DFT results

At the r²SCAN level, MnPd2Au2 in C2/m shows a largest magnetic moment from the spin density integrated over an atomic sphere of 4.26 Bohr magnetons.
According to r²SCAN, CuMgCaGe2 in I-4m2, #119 has an absolute value of the nuclear quadrupole coupling constant of magnesium of 3.79 MHz, a highest Mg NQR frequency of 1.14 MHz, a principal component of the electric field gradient at the copper site of -1.14 ×10²¹ V/m², an EFG asymmetry parameter η at the Cu site of 0.00, an absolute value of the nuclear quadrupole coupling constant of copper of 6.06 MHz and a highest Cu NQR frequency of 3.03 MHz.
According to r²SCAN, B3AlNSb3 in R3m, #160 has a formation energy from the elements of 0.64 eV atom⁻¹.
At the HSE06 level, CoRu4Hf5 in P4/mmm, #123 (remark: doubtful: it includes the strain energy of another functional's geometry) shows a formation energy from the elements of -0.82 eV atom⁻¹.
According to r²SCAN, Bi3Rh4La2 in Cmce, #64 has a number of electrons in occupied 6s states per Bi atom of 1.6, an occupied Bi 6s band centre relative to E_F of -11.67 eV, a number of electrons in occupied 6p states per Bi atom of 3.2 and an occupied Bi 6p band centre relative to E_F of -3.75 eV.
According to r2SCAN + spin-orbit coupling, n-type conduction in CuBaSi2P3 in P21/m, #11 (remark: The undoped crystal's own electrons and holes change the coefficient by 10 μV/K or more up to 10¹⁸ per cm³ at 900 K, and the second set's often at heavier doping and lower temperature too. Those values hang on the gap, and on giving electrons and holes the same relaxation time. r2SCAN usually makes a gap too narrow. HSE06 gives these bands a gap of 1.13 eV) has a maximum PF/τ at 300 K of 3.8 ×10¹⁰ W/(m K² s), a maximum PF/τ at 600 K of 9.4 ×10¹⁰ W/(m K² s) and a maximum PF/τ at 900 K of 16 ×10¹⁰ W/(m K² s).
According to r²SCAN, Hf6BSb2 in P-62m, #189 has an unscreened Drude plasma energy of 2.42 eV, a smallest eigenvalue of the unscreened plasma frequency tensor of 1.18 eV, a lowest-energy plasmon of 18.02 eV, a solar absorptance α_s (opaque) of 46 %, a luminous transmittance T_lum for a 10 nm thin film of 21 % and a spectral width of the indefinite-permittivity range of 0.16 eV.
According to HSE06 + spin-orbit coupling, GeSbTe3 in R-3, #148 has an undoped Seebeck coefficient at 300 K in the density-of-states scattering model of -576 uV/K, an undoped Seebeck coefficient at 600 K in the density-of-states scattering model of -293 uV/K and an undoped Seebeck coefficient at 900 K in the density-of-states scattering model of -201 uV/K.
According to r²SCAN, AlCuPdZr in P63mc, #186 has an unscreened Drude plasma energy of 3.42 eV, a smallest eigenvalue of the unscreened plasma frequency tensor of 2.54 eV, a lowest-energy plasmon of 14.01 eV, a solar absorptance α_s (opaque) of 49 %, a luminous transmittance T_lum for a 10 nm thin film of 24 % and a spectral width of the indefinite-permittivity range of 0.00 eV.
According to r²SCAN, TiFe6Sn6 in P6/mmm has a plasma energy of 1.01 eV, a root-mean-square Fermi velocity of 2.01 ×10⁵ m/s, a ρ·λ of 124 ×10⁻¹⁶ Ω m², a minimum plasma frequency of 0.89 eV, a largest intraband plasma frequency of 1.21 eV and a ρ_0λ along the best axis of 102 ×10⁻¹⁶ Ω m².
At the r²SCAN level, Rh2ThGe2 in I4/mmm, #139 shows an absorptive part of the interband relative permittivity at 3 eV of 12 and an absorptive part of the interband relative permittivity at 5 eV of 9.6.
According to r2SCAN+U, Mn3FeCr2P6O24 in P1, #1 has an atomic volume of 11.7 Å³ per atom.
At the r²SCAN level, AuPdO2 in P63/mmc, #194 shows a ρλ along the worst axis of 141 ×10⁻¹⁶ Ω m².
At the r²SCAN level, Zn3Pt2RhZrY2 in Amm2, #38 shows an atomic volume of 18.7 Å³ per atom.
At the rev-vdW-DF2 level, MoS2 in P-6m2 (remark: doubtful) shows an optical constant k at λ = 589 nm of 0.649.
At the DD-r2SCANH level, AuKO2 in Cmcm, #63 shows a theoretical bandgap energy of 4.38 eV.
At the r2SCAN+rVV10 level, I41md NbP(001) on P-6m2 WN(0001) shows a smallest cross-interface atomic separation of 2.66 Å.
At the r²SCAN level, CoTeSe2 in C2/m, #12 shows a plasma energy of 3.98 eV, a root-mean-square Fermi velocity of 5.85 ×10⁵ m/s, a ρ·λ of 20.3 ×10⁻¹⁶ Ω m², a minimum plasma frequency of 2.32 eV, a largest intraband plasma frequency of 4.67 eV and a ρ_0λ along the best axis of 15.6 ×10⁻¹⁶ Ω m².
At the LDA level, CuRh2Nb in P4/mmm, #123 shows a wavenumber of the lowest-lying optical phonon at the Brillouin zone centre (negative if imaginary) of 140.6 cm⁻¹.
According to r²SCAN, Au6AgSb in Fmmm, #69 has a formation energy from the elements of 0.03 eV atom⁻¹.
According to r2SCAN+U+rVV10, KIn2TiCl6 in P-1 has a valence-band effective DOS at 300 K of 7.4e+19 cm⁻³, a VB1–VB2 splitting in the spin channel of the VBM of 0.78 eV and a splitting between the highest spin-up and highest spin-down valence states of 0.78 eV.
According to r²SCAN, CaGe2P2 in R-3m, #166 (under biaxial strain of -0.8% in the (0001) plane) has a DOS within ~0.2 eV of E_F of 0.073 states/eV per atom, a ΔE vs. the undeformed cell of 1.465 meV per atom and an average in-plane stress (tensile positive) of -1.300 GPa.
According to r²SCAN, Pt2CeB in P6222, #180 has a density of states at the Fermi level of 0.36 per eV per atom.
According to HSE06, a substitutional molybdenum impurity at the arsenic site (Mo(As)) in NbO5As in P4/n, #85 (remark: further charges may be stable) has a (+/0) thermodynamic transition level above the valence band edge of 3.84 eV and a (+/0) thermodynamic transition level below the conduction band edge of 0.99 eV.
At the PBEsol level, TiRh2Zn in P4/mmm shows a DOS within ~0.2 eV of E_F of 0.296 states/eV per atom, an average electron speed at the Fermi level of 2.614 10⁵ m/s, a Voigt–Reuss–Hill shear modulus of 78.57 GPa, an aggregate Young's modulus Y (VRH) of 209.5 GPa, an elastic tensor component C11 of 283.6 GPa and an elastic tensor component C12 of 207.1 GPa.
According to HSE06, C18H20N2Se2 in P-1 has a theoretical min. direct gap of 3.08 eV and a theoretical band-gap energy (incl. SOC) of 3.06 eV.
According to r2SCAN+rVV10 with HSE06 band edges, a substitutional fluorine impurity at the tellurium site (F(Te)) in Al2SiTe in I-42d, #122 (remark: further charges may be stable) has a (+/-) thermodynamic transition level above the valence band edge of 1.01 eV and a (+/-) thermodynamic transition level below the conduction band edge of 0.57 eV.
According to PBEsol, ZnMnV in I4mm, #107 has a DOS within ~0.2 eV of E_F of 0.575 states/eV per atom, an average electron speed at the Fermi level of 1.470 10⁵ m/s, a Voigt–Reuss–Hill shear modulus of 81.00 GPa, an aggregate Young's modulus Y (VRH) of 211.9 GPa, an elastic tensor component C11 of 320.5 GPa and an elastic tensor component C12 of 149.9 GPa.
At the r²SCAN level, YMgGa4 in Immm shows a shortest Ga–Ga distance of 2.61 Å, a minimum Mg–Ga interatomic distance of 2.87 Å and a minimum Y–Ga interatomic distance of 3.01 Å.
According to HSE06 + spin-orbit coupling, holes in Y2Pt2O7 in Fd-3m (remark: The holes are so heavy that they may hop rather than move in bands, which the calculation assumes) has a S at carrier concentration 1e+18 cm⁻³ and T = 300 K of 771 uV/K, a S at carrier concentration 1e+19 cm⁻³ and T = 300 K of 573 uV/K, a S at carrier concentration 1e+20 cm⁻³ and T = 300 K of 375 uV/K and a S at carrier concentration 1e+21 cm⁻³ and T = 300 K of 186 uV/K.
At the r²SCAN level, Ga3Rh4Fe in P4/mmm, #123 shows a shear modulus of elasticity of 89.8 GPa, an E-modulus of 237 GPa, a Poisson's ratio (μ) of 0.32, a calculated density of 10.4 g/cm^3, an inverse volume compressibility of 216 GPa and an elastic anisotropy (universal index) of 0.14.
According to r²SCAN, Ca3MnSc3Se8 in R-3m has a density of states at the Fermi level of 0.24 per eV per atom.